monoclinic PuAgSr2O6 [C2/m, monoclinic] by r2SCAN shifted to the HSE06 gap → calculated onset above band gap 0.03 eV, onset of direct absorption at 10 per μm 2.20 eV, direct absorption at 589 nm 0.31 per μm, efficiency of an ideal solar cell 0.5 μm thick by direct absorption 19.9 %
Heusler SnTiRu2, at 300 K by r²SCAN → median free path (heat carriers) 32 nm, median speed (heat carriers) 2.6 km/s, median lifetime (heat carriers) 13 ps
tetragonal InPd2Ta [P4/mmm, tetragonal] by vdW-DF-cx (remark: doubtful: the cell is unstable against strain in DFT) → elastic constant C11 136.2 GPa, elastic constant C12 164.9 GPa, elastic constant C13 149.8 GPa, elastic constant C33 182.5 GPa, elastic constant C44 54.79 GPa
amorphous Al70Mg24Y6 oxide by r2SCAN+rVV10 (remark: a learned potential made the glass) → electronic dielectric constant 2.87, static dielectric constant 9.09
orthorhombic UAgRbSe3 [Cmcm, orthorhombic], at 300 K by r2SCAN+rVV10 → isochoric heat capacity 1.42 MJ/(m³ K)
rhombohedral W4Ta [R-3m, rhombohedral] by r²SCAN → lowest optical phonon at the zone centre (negative if imaginary) 167.0 cm⁻¹
antiperovskite InLa3C by r²SCAN → absorption of a small sphere in water (400 to 700 nm) 20 μm²/μm³, absorption of a small sphere in water (700 to 1350 nm) 5.5 μm²/μm³
tetragonal CoCr9B6 [I4/m, tetragonal] by r²SCAN → calculated band gap 0.00 eV
triclinic Hf15CaO31 [P1, triclinic] by r2SCAN shifted to the HSE06 gap → onset of direct absorption at 1 per μm 5.24 eV, calculated onset above band gap 0.33 eV, onset of direct absorption at 10 per μm 6.45 eV, direct absorption at 589 nm 0.00 per μm, efficiency of an ideal solar cell 0.5 μm thick by direct absorption 0.0 %
orthorhombic Al2Ca5Sb6 [Pbam, orthorhombic], Ge_Sb defect, site 4h at 0.02 0.4 0.5, in the growth that favours it most by r2SCAN+rVV10 with HSE06 band edges (remark: further charges may be stable) → formation energy with Fermi level at valence band top (charge +1) 0.53 eV, formation energy with Fermi level at valence band top (charge 0) 0.42 eV, formation energy with Fermi level at valence band top (charge -1) 0.66 eV
monoclinic CrRbP2O5S2 [C2, monoclinic] by HSE06 → calculated band gap 3.92 eV
HgSnSe [Cmme] by r2SCAN+rVV10 → ratio of the second-greatest to the greatest of the three principal plasma energies 0.78, share of sunlight that a flat surface absorbs 47 %, transmittance of daylight through a film 10 nm thick 14 %, plasmonic quality −ε1/ε2 at 633 nm 0.00, reflectance at 633 nm 54 %, contrast of the reflectance between polarisations at 633 nm 24 points
monoclinic CuAl (001) grown on cubic TiPtSn (100), coincidence cell 2 by r2SCAN+rVV10 (remark: this method failed a lab check: work of separation) → work of separation 2.81 J/m²
Cd2MnO3 [P63mc] by PBEsol (remark: not the ground state) → elastic Debye temperature 232.1 K
monoclinic FeMnNb2Si2 [P21/m, monoclinic] by r²SCAN → energy of formation -0.59 eV per atom
orthorhombic PaSe5 [Cmcm, orthorhombic] by r2SCAN+rVV10 → nearest neighbours (Se–Se) 2.37 Å, nearest neighbours (Pa–Se) 2.74 Å
orthorhombic Ti2ZrPb3O9 [Pmm2, orthorhombic], F_O defect, site 1d at 0.5 0.5 0.11, in the growth that favours it most by r2SCAN with HSE06 band edges (remark: further charges may be stable) → formation energy with Fermi level at valence band top (charge +1) -2.00 eV
Sc3HfZr2Ni6 [C2/m], +2% biaxial strain in the (001) plane, other dimensions held by r²SCAN → lowest optical phonon at the zone centre (negative if imaginary) -35.52 cm⁻¹
tetragonal SnNi5Ge [P4/mmm, tetragonal] by r²SCAN → electrons per atom (filled shells, Ni 3d) 8.9, band centre from the Fermi level (filled shells, Ni 3d) -1.83 eV, electrons per atom (filled shells, Sn 5s) 1.4, band centre from the Fermi level (filled shells, Sn 5s) -8.69 eV, electrons per atom (filled shells, Sn 5p) 3.0, band centre from the Fermi level (filled shells, Sn 5p) -4.43 eV
Sc6IrO12 [R-3] by r²SCAN → calculated band gap 0.87 eV
orthorhombic CrCs3F7 [Pbam, orthorhombic] by r2SCAN+U → calculated least direct gap 0.98 eV
monoclinic CuNi [C2, monoclinic] by rSCAN (remark: doubtful: it includes the strain energy of another functional's geometry) → energy of formation 0.05 eV per atom
orthorhombic NpAgTlS3 [Cmcm, orthorhombic] by r²SCAN → mean Bader charge (Tl) 0.66 e, mean Bader charge (Ag) 0.31 e, mean Bader charge (Np) 2.02 e, mean Bader charge (S) -1.00 e
monoclinic MgYLa3 [C2/m, monoclinic] by r²SCAN → volume 34.5 Å³ per atom